Calculated properties

At the r2SCAN level, YbNiB4 [Pbam] shows an average atomic basin volume of ytterbium from Bader analysis of 12.3 Å^3, an average atomic basin volume of nickel from Bader analysis of 9.8 Å^3 and an average atomic basin volume of boron from Bader analysis of 8.4 Å^3.